{"formula": "Zn3SiGe2N6", "sg": "C2/m", "xc": "DFT-LDA", "unit cell volume (24 atoms) [Å³]": 214.9}
{"formula": "monoclinic NbMg2Na3O6", "sg": "C2/m, No. 12", "xc": "DFT (PBEsol)", "unit cell volume [Å³]": 262.8, "number of formula units Z": 2, "volume per atom [Å³]": 10.95}